Task: estimate the DFT-r2SCAN result for Mg3HfIn4 in I4/mmm.
Answer: absorption cross section per unit volume of a small sphere in water from 400 to 700 nm 9.7 μm²/μm³ and absorption cross section per unit volume of a small sphere in water from 700 to 1350 nm 3.5 μm²/μm³

Task: estimate the DFT-r2SCAN result for the Fe-Co-Ga compound Fe₄CoGa₂ in #166.
Answer: number of electrons in occupied 4p states per Ga atom 2.7 and normalized first moment of the occupied Ga 4p projected density of states about EF -4.03 eV

Q: What does DFT-HSE06 give for N on O's site in MgBeO2 in Pna21 (site 4a at 0.11 0.15 0.43)?
A: The (3+/2+) charge transition level above the VBM is 0.66 eV, the (3+/2+) charge transition level below the CBM is 5.89 eV, the (2+/+) charge transition level above the VBM is 1.09 eV, the (2+/+) charge transition level below the CBM is 5.46 eV, the (+/0) charge transition level above the VBM is 1.38 eV and the (+/0) charge transition level below the CBM is 5.18 eV.

Task: estimate the DFT-r2SCAN result for the Y-Hf-Pd-Al compound YHfPd₄Al₂ in #187.
Answer: reflectivity at 450 nm 43 %, reflectivity at 550 nm 30 %, reflectivity at 633 nm 53 % and reflectivity at 650 nm 56 %

Task: estimate the SevenNet-l3i5 (machine-learned potential) result for silver thallium tantalum oxide (AgTl₂TaO₄) in #8.
Answer: bulk modulus B 28 GPa

Task: estimate the DD-RSH-CAM result for the Mg_Ga defect in wolframite-type GaTaO₄.
Answer: zero-phonon line energy E_ZPL for capture of an electron by the defect with charge 0 4.64 eV, relaxation energy for electron capture in charge state 0 1.67 eV, ⟨ħω⟩ (e⁻ capture, initial q = 0) 56 meV, lower bound on the Huang–Rhys factor S for electron capture in charge state 0 29.9, classical barrier for nonradiative electron capture in the 0 charge state 1.32 eV and PL band maximum ħω_max for radiative capture of a CBM electron in charge state 0 2.97 eV

Q: What does DFT-r2SCAN give for the Sr-Ag-In-Sn compound Sr₂Ag₄InSn₃ in #115?
A: The absorption cross section per unit volume of a small sphere in water from 400 to 700 nm is 27 μm²/μm³ and the absorption cross section per unit volume of a small sphere in water from 700 to 1350 nm is 5.6 μm²/μm³.

Task: estimate the DFT-r2SCAN result for the V-Mn-Ni compound VMnNi₂ in #123.
Answer: unscreened Drude plasma energy 3.66 eV, minimum unscreened ħω_p over polarizations 3.60 eV, lowest plasmon excitation energy 13.03 eV, percentage of solar radiation absorbed by an opaque slab 39 %, light transmittance τv of a 10 nm layer 10 % and energy width ΔE of the hyperbolic window 0.00 eV

Task: estimate the BEEF-vdW result for a (110)-oriented surface of As4 Sc5 Se1 in #87 (6.0 Å thin film).
Answer: DOS near EF (about ±0.2 eV) 0.417 states/eV per atom

Q: What does DFT-r2SCAN give for the Rh-Ag-In compound Rh₄AgIn₅ in #123?
A: The real part of the dielectric function at 633 nm is -2.7 and the Im(ε) at 633 nm is 14.

Task: estimate the DFT-r2SCAN result for Cs2BaP4O12 in I-4.
Answer: mean net atomic charge of Cs from Bader analysis 0.91 e, mean net atomic charge of Ba from Bader analysis 1.73 e, mean net atomic charge of P from Bader analysis 3.85 e and mean net atomic charge of O from Bader analysis -1.58 e

Task: estimate the r2SCAN+rVV10 result for the V_Se× defect in bismuth selenide (Bi₂Se) in #164 (2c position, (x, y, z) = (0, 0, 0.36), selenium-rich environment).
Answer: unrelaxed E_form 1.29 eV

Q: What does DFT-HSE06 give for Ga2 In2 N1 Sb3 in #156 ([112̄0], [0001] shear strain component = +3.6%)?
A: The calculated VBM–CBM gap is 0.00 eV.

Q: What does HSE06 with spin–orbit coupling give for conduction-band electrons in Ag2 Ge1 Hg1 S3 Se1 in #8?
A: The (PF/τ)_max (300 K) is 1.5 ×10¹⁰ W/(m K² s), the (PF/τ)_max (600 K) is 4.0 ×10¹⁰ W/(m K² s) and the (PF/τ)_max (900 K) is 7.3 ×10¹⁰ W/(m K² s).

Task: estimate the r2SCAN+rVV10 result for a 2D sheet of H3 Hg1 P1 in #11 (2 monolayers) (remark: doubtful: two programs disagree under rVV10).
Answer: average layer spacing d_avg 5.826 angstrom

Q: What does revPBE0 give for ordered Rb₀.₅Cs₀.₅Au₂P in #22?
A: The onset of the high-absorption region (α ≥ 10/μm) is 2.630 eV, the spectral reflectance at 589 nm is 25.30 %, the n(589 nm) is 3.024, the k (589 nm) is 0.000, the n(193 nm) is 1.493 and the k (193 nm) is 1.287.

Task: estimate the DFT-HSE06 result for monoclinic Ga₂S₃ in #9 (uniaxial strain ∥ [010]: -1.5%, transverse dimensions constant).
Answer: frequency of the lowest Γ-point optical mode (negative values denote imaginary frequencies) 72.43 cm^-1

Task: estimate the DFT-r2SCAN result for the Sc-Mg-Al compound Sc₂Mg₃Al₂ in #65.
Answer: Im ε_inter at ħω = 0.5 eV 56, Im ε_inter at ħω = 0.75 eV 60, Im ε_inter at ħω = 1 eV 60, Im ε_inter at ħω = 1.25 eV 60, Im ε_inter at ħω = 1.5 eV 34 and Im ε_inter at ħω = 2 eV 21

Q: What does DFT-HSE06 give for O substituting for S (next to 4 Sn and 2 Sr) in SrSnS2 in Pmc21 (1 in 16) (remark: doubtful: it includes the strain energy of another functional's geometry)?
A: The energy of substitution is -0.67 eV.

Q: What does DFT-r2SCAN give for the La-Rh-In compound La₂Rh₃In in #166?
A: The reflectivity at 450 nm is 53 %, the reflectivity at 550 nm is 51 %, the reflectivity at 633 nm is 57 % and the reflectivity at 650 nm is 57 %.

Task: estimate the r2SCAN+rVV10 result for a P6₃/mmc lanthanum fluoride selenide (101̄0)/Fm3̄m praseodymium nitride (100) stack.
Answer: work per unit area to separate the interface into two free surfaces 0.488 J m⁻², shortest nearest-neighbor distance across the interface 2.39 angstrom and interfacial dipole energy 0.251 eV

Q: What does DFT-PBEsol give for a (010)-oriented surface of cobalt rhodium arsenide (CoRhAs₂) in #11 (5.3 Å thin film)?
A: The surface energy γ is 1.47 J m⁻².

Q: What does r2SCAN+rVV10 with HSE06 band edges give for Se vacancy in SiSe2 in I-42d?
A: The (2+/0) charge transition level above the VBM is 0.56 eV, the (2+/0) charge transition level below the CBM is 2.71 eV, the (0/−) charge transition level above the VBM is 2.35 eV, the (0/−) charge transition level below the CBM is 0.93 eV, the (−/2−) charge transition level above the VBM is 2.65 eV and the (−/2−) charge transition level below the CBM is 0.63 eV.

Q: What does DFT-r2SCAN give for the Zr-Ni-In-Bi compound Zr₂Ni₂InBi in #122 (T/K = 300)?
A: The frequency at 50% cumulative lattice thermal conductivity for 100 nm grains is 73 cm^-1 and the frequency at 90% cumulative lattice thermal conductivity for 100 nm grains is 160 cm^-1.